Simulation summary

Formula & Symmetry & Method & Result \\
\hline
ordered Mg$_{0.5}$Cd$_{0.25}$Zn$_{0.25}$O & P$\bar{4}$m2 & DFT-LDA & unit-cell volume (8 atoms) 100.9 Å³ \\
CrIr$_3$ & Pm$\bar{3}$m & AM05 & volume of the conventional unit cell (4 atoms) 53.55 Å³ \\
Fe5PtNi6 & Cmmm & GGA-PBEsol & cell volume 268.4 Å³; number of formula units Z 2 \\
TaNb$_2$Ga & P4/mmm & r²SCAN & volume of the unit cell 68.66 Å³; number of atoms in the cell 4 \\